Computed values

| Compound | Space group | Theory | Result |
|---|---|---|---|
| CoFe4Zr5 | P4/mmm | r2SCAN | unit cell volume (10 atoms) 164.9 Å³ |
| LaPt5 | P6/mmm | MACE-MPA-0 (machine-learned potential) | unit cell volume 114.5 Å³; number of atoms in the cell 6 |
| KLi2FeF6 | R3 | r2SCAN+U | unit-cell volume (hexagonal axes) 370.5 Å³; number of formula units Z 3 |
| AlAs6BiIn6 | R3m | r2SCAN | cell volume (hexagonal axes, Z = 3) 1217 Å³; volume per atom 28.97 Å³ |